Formula & Theory & λ_ep & Percentage of the electron-phonon coupling constant λ from the three lowest branches [%] & Critical temperature for superconductivity [K] & Anisotropic superconducting transition temperature [K] & T_c^McMillan [K] & Superconducting transition temperature from the Allen–Dynes formula [K] & measured \\
\hline
Cu3Au-type Mg3In & DFT (r2SCAN) & 0.37 & 52 & 0.13 & 0.14 & 0.16 & 0.16 & superconducting temperature 2.2 K (AuCu3 type) \\